{"formula": "PtAs", "sg": "P-3m1", "xc": "r²SCAN", "conventional cell volume (4 atoms) [Å³]": 77.57}
{"formula": "CaPd5B2", "sg": "Immm", "xc": "r²SCAN", "conventional cell volume [Å³]": 230.4, "number of atoms in the cell": 16, "volume per atom [Å³]": 14.40}
{"formula": "Cd₄ZnS₃Se₂", "sg": "Imm2, No. 44", "xc": "PET-OMAD-S (machine-learned potential)", "conventional cell volume [Å³]": 494.8, "number of formula units Z": 2, "volume per atom [Å³]": 24.74}
{"formula": "ordered Al₀.₅Ga₀.₅P", "sg": "P3m1, No. 156", "xc": "PBE", "conventional cell volume (4 atoms) [Å³]": 83.46}
{"formula": "Hf₃Ge₂N₂", "sg": "P3̄m1, No. 164", "xc": "r²SCAN", "conventional cell volume (Z = 1) [Å³]": 103.9}
{"formula": "V2RuFe3P12", "sg": "P2/m", "xc": "PBE", "conventional cell volume (Z = 1) [Å³]": 248.8}
{"formula": "UNi₂P₂", "sg": "I4/mmm, No. 139", "xc": "r²SCAN", "conventional cell volume [Å³]": 143.5, "number of formula units Z": 2, "volume per atom [Å³]": 14.35}
{"formula": "Sc₂CoRuC₄", "sg": "P4̄m2, No. 115", "xc": "r²SCAN+rVV10", "conventional cell volume (8 atoms) [Å³]": 86.03, "volume per atom [Å³]": 10.75}